Calculated properties

crystal & space group & method & second-order elastic constant C11 [GPa] & second-order elastic constant C12 [GPa] & second-order elastic constant C13 [GPa] & second-order elastic constant C33 [GPa] & second-order elastic constant C44 [GPa] \\
\hline
chromium dinitride & P-6m2, No. 187 & DFT-r2SCAN & 557 & 170 & 150 & 1240 & 253 \\